When CaAgMgSi2 in I-4m2 is calculated with mBEEF, the unit cell volume (Z = 2) is 197.8 Å³ and the volume per atom is 19.78 Å³.
We ran DFT-r2SCAN on Ni9InSb2 in P-3m1 and found that its cell volume V (12 atoms) is 150.4 Å³.
We ran r2SCAN+rVV10 on Zr2TiTe6 in C2/m and found that its unit cell volume is 535.7 Å³ and its number of atoms in the cell is 18.
We ran DFT-HSE06 on W<sub>2</sub>SO<sub>5</sub> in P4mm, No. 99 and found that its cell volume is 151.6 Å³ and its number of atoms in the cell is 8.